cubic Ti₃AlGe (space group Pm3̄m) | DFT-r2SCAN | lowest q = 0 optical phonon frequency ν_opt (minus sign if imaginary) -119.7 cm-1
trigonal TaVC (space group P3m1) | DFT-PBEsol | lowest q = 0 optical phonon frequency ν_opt (minus sign if imaginary) 184.1 cm-1 | phonon-limited basal-plane resistivity at room temperature 26.66 uOhm cm | phonon-induced electrical resistivity in the c direction at room temperature 22.88 uOhm cm | λ 0.157 | electron mean free path (EMFP) at room temperature 11.76 nm
D019 Ti₃Al | PET-OMAD-S (machine-learned potential) | lowest q = 0 optical phonon frequency ν_opt (minus sign if imaginary) 48.36 cm-1
cubic CdIn₂ (space group Fm3̄m) | PET-OMat-S (machine-learned potential) | lowest q = 0 optical phonon frequency ν_opt (minus sign if imaginary) 75.67 cm-1
hexagonal NbTiN₂ (space group P6̄m2) | DFT-r2SCAN | lowest q = 0 optical phonon frequency ν_opt (minus sign if imaginary) 192.3 cm-1 | phonon-limited basal-plane resistivity at room temperature 54.55 uOhm cm | phonon-induced electrical resistivity in the c direction at room temperature 23.10 uOhm cm | λ 0.662 | electron mean free path (EMFP) at room temperature 3.640 nm
rhombohedral ZnSiN₂ (space group R3̄m) | PET-OMat-S (machine-learned potential) | lowest q = 0 optical phonon frequency ν_opt (minus sign if imaginary) 85.46 cm-1
trigonal TaNbC₂ (space group P3̄m1) | DFT-PBEsol | lowest q = 0 optical phonon frequency ν_opt (minus sign if imaginary) 81.87 cm-1 | phonon-limited basal-plane resistivity at room temperature 39.30 uOhm cm | phonon-induced electrical resistivity in the c direction at room temperature 22.25 uOhm cm | λ 0.674 | electron mean free path (EMFP) at room temperature 3.790 nm
hexagonal HfMo₃N₄ (space group P6̄m2) | DFT-r2SCAN | lowest q = 0 optical phonon frequency ν_opt (minus sign if imaginary) 80.64 cm-1
hcp Co (space group P63/mmc) | DFT-PBE | lowest q = 0 optical phonon frequency ν_opt (minus sign if imaginary) 147.1 cm-1
monoclinic NbMo (space group P2₁/m) | DFT-PBEsol | lowest q = 0 optical phonon frequency ν_opt (minus sign if imaginary) 182.6 cm-1 | λ 0.315 | electron mean free path (EMFP) at room temperature 13.58 nm
cubic WV₂ (space group Fd3̄m) | MACE-MPA-0 (machine-learned potential) | lowest q = 0 optical phonon frequency ν_opt (minus sign if imaginary) 117.7 cm-1
tetragonal Ga₂AlPSb₂ (space group I4̄m2) | DFT-PBEsol | lowest q = 0 optical phonon frequency ν_opt (minus sign if imaginary) 53.01 cm-1 | average κL at room temperature 16.42 W/m·K | in-plane (⊥ c) lattice thermal conductivity at room temperature 19.15 W/m·K | average lattice thermal conductivity of the isotopically pure crystal at room temperature 16.76 W/m·K
CsCl-type MgAu, -0.8% strain applied along the [001] axis | DFT-PBEsol | lowest q = 0 optical phonon frequency ν_opt (minus sign if imaginary) 203.4 cm-1 | phonon-limited basal-plane resistivity at room temperature 5.721 uOhm cm | phonon-induced electrical resistivity in the c direction at room temperature 5.736 uOhm cm | λ 0.372 | electron mean free path (EMFP) at room temperature 16.41 nm
hexagonal TiAl (space group P6̄m2), -2% (0001) biaxial strain | DFT-PBEsol | lowest q = 0 optical phonon frequency ν_opt (minus sign if imaginary) 180.0 cm-1
CaCN2 (space group R-3m) | DFT-PBEsol | lowest q = 0 optical phonon frequency ν_opt (minus sign if imaginary) 249.5 cm-1 | average κL at room temperature 15.58 W/m·K | in-plane (⊥ c) lattice thermal conductivity at room temperature 15.67 W/m·K | κL,c(300 K) 15.40 W/m·K | average lattice thermal conductivity of the isotopically pure crystal at room temperature 15.79 W/m·K
cubic LiGa₂Sn (space group Fm3̄m), cell parameters taken from LiAg₂Sn | rev-vdW-DF2 | lowest q = 0 optical phonon frequency ν_opt (minus sign if imaginary) 132.2 cm-1
tetragonal Cd₂ZnSe₃ (space group I4̄m2) | DFT-PBE | lowest q = 0 optical phonon frequency ν_opt (minus sign if imaginary) 40.20 cm-1
rhombohedral WMoC (space group R3m) | SevenNet-l3i5 (machine-learned potential) | lowest q = 0 optical phonon frequency ν_opt (minus sign if imaginary) 122.2 cm-1
cubic NaZn₃ (space group Pm3̄m) | DFT-PBEsol | lowest q = 0 optical phonon frequency ν_opt (minus sign if imaginary) 73.27 cm-1
rhombohedral MoTaC₂ (space group R3m) | PET-MAD-S 1.6 (machine-learned potential) | lowest q = 0 optical phonon frequency ν_opt (minus sign if imaginary) 97.85 cm-1
hexagonal TiWAl (space group P6̄m2) | EAM (force field) | lowest q = 0 optical phonon frequency ν_opt (minus sign if imaginary) -104.7 cm-1
tetragonal RhPtAl₂ (space group P4/mmm) | DFT-PBEsol | lowest q = 0 optical phonon frequency ν_opt (minus sign if imaginary) 104.2 cm-1
InAl2NAs2 (space group I-4m2) | DFT-PBEsol | lowest q = 0 optical phonon frequency ν_opt (minus sign if imaginary) 53.35 cm-1
In2AlN3 (space group P-3m1), +1.5% shear strain between [0001] and [11-20] | DFT-PBEsol | lowest q = 0 optical phonon frequency ν_opt (minus sign if imaginary) 110.8 cm-1 | average κL at room temperature 7.498 W/m·K | in-plane (⊥ c) lattice thermal conductivity at room temperature 7.545 W/m·K | κL,c(300 K) 7.402 W/m·K | average lattice thermal conductivity of the isotopically pure crystal at room temperature 7.502 W/m·K
rhombohedral Ga₂SeS (space group R3m) | rev-vdW-DF2 | lowest q = 0 optical phonon frequency ν_opt (minus sign if imaginary) 62.95 cm-1 | average κL at room temperature 15.30 W/m·K | in-plane (⊥ c) lattice thermal conductivity at room temperature 22.03 W/m·K | κL,c(300 K) 1.840 W/m·K | average lattice thermal conductivity of the isotopically pure crystal at room temperature 16.03 W/m·K
tetragonal InAl₂P₂As (space group I4̄m2) | PET-OMat-S (machine-learned potential) | lowest q = 0 optical phonon frequency ν_opt (minus sign if imaginary) 79.02 cm-1 | average κL at room temperature 27.14 W/m·K | in-plane (⊥ c) lattice thermal conductivity at room temperature 31.67 W/m·K | average lattice thermal conductivity of the isotopically pure crystal at room temperature 27.22 W/m·K
hexagonal Ta₂MoN₃ (space group P6̄) | DFT-PBEsol | lowest q = 0 optical phonon frequency ν_opt (minus sign if imaginary) 142.1 cm-1 | phonon-limited basal-plane resistivity at room temperature 38.32 uOhm cm | phonon-induced electrical resistivity in the c direction at room temperature 47.18 uOhm cm | λ 0.682 | electron mean free path (EMFP) at room temperature 3.697 nm
tetragonal YScGa₂N₄ (space group P4mm) | DFT-PBEsol | lowest q = 0 optical phonon frequency ν_opt (minus sign if imaginary) -221.2 cm-1
hexagonal TaNbN₂ (space group P6̄m2) | DFT-PBEsol | lowest q = 0 optical phonon frequency ν_opt (minus sign if imaginary) 183.5 cm-1
rhombohedral NaNCO (space group R3m), +1.5% (0001) biaxial strain | DFT-PBEsol | lowest q = 0 optical phonon frequency ν_opt (minus sign if imaginary) 109.9 cm-1
Ba2InNbO6 (space group Fm-3m) | DFT-PBEsol | lowest q = 0 optical phonon frequency ν_opt (minus sign if imaginary) -38.69 cm-1
cassiterite (SnO₂), -1% (001) biaxial strain | DFT-PBEsol | lowest q = 0 optical phonon frequency ν_opt (minus sign if imaginary) 91.27 cm-1